Calculated properties

## silver mercury tin selenide (Ag4Hg3Sn2Se9) (P1)
HSE06 results
computed band gap: 0.79 eV

## Ca6TeS4 (Cmcm)
HSE06 results
computed band gap: 0.00 eV

## copper cadmium indium sulfide (CuCd2InS4) (I-42m)
PBEsol+D3 results
computed band gap: 0.17 eV

## Sr2BiSbS5 (Cmc21)
HSE06 results
computed band gap: 0.71 eV

## platinum vanadium oxide (PtVO4) (Cmmm)
HSE06 results
computed band gap: 1.32 eV

## PaFe2Al (Fm-3m)
HSE06 results
computed band gap: 0.00 eV

## rubidium sodium magnesium fluoride (Rb3Na2MgF9) (P-3m1)
HSE06 results
computed band gap: 0.00 eV

## silver bismuth sulfide (AgBiS2) (R-3m)
r2SCAN+rVV10 results
computed band gap: 0.73 eV
observed: AgBiS2 (phase not stated): optical gap = 0.9 eV (reflectivity)

## strontium iron phosphide (SrFe5P3) (Cmcm)
r2SCAN results
computed band gap: 0.00 eV

## ordered Ga0.25Al0.75As (P-4m2)
HSE06 results
computed band gap: 2.07 eV
observed: Ga0.25Al0.75As (alloy, F-43m): band gap = 2.0 eV (300 K, indirect, Schottky barrier photoresponse)

## K3EuGe2O7 (P63/mmc)
HSE06 results
computed band gap: 3.78 eV

## ordered La2Se0.5S2.5 (Immm)
HSE06 results
computed band gap: 1.52 eV

## Y2O (Fddd)
PBEsol results
computed band gap: 0.00 eV

## BaPt3Al2 intermetallic (P6/mmm)
r2SCAN results
computed band gap: 0.00 eV

## sodium cerium actinium telluride (Na2CeAcTe4) (P2/m)
r2SCAN+rVV10 results
computed band gap: 1.06 eV

## Zr32C31H (Pm-3m), NSP calculation
r2SCAN results
computed band gap: 0.00 eV

## NaSrYBr6 (P-31c)
HSE06 results
computed band gap: 5.25 eV

## C13H9ClO4 (P21)
HSE06 results
computed band gap: 2.83 eV

## HfZrAg intermetallic (P4/nmm)
HSE06 results
computed band gap: 0.00 eV

## francium copper cobalt fluoride (Fr2Cu3CoF12) (C2/m)
HSE06 results
computed band gap: 0.00 eV

## CdAlSbSe (R3m), (0001) in-plane biaxial strain of -1.2%
PBEsol0 results
computed band gap: 1.70 eV

## Fe7Co2 (P-3m1)
PBEsol+SOC results
computed band gap: 0.00 eV

## Sr3CaLi2 (P4/mmm), on the lattice of Sr3CaZn2
PBEsol results
computed band gap: 0.00 eV

## potassium barium uranium selenide (KBa2USe5) (Immm)
HSE06 results
computed band gap: 1.58 eV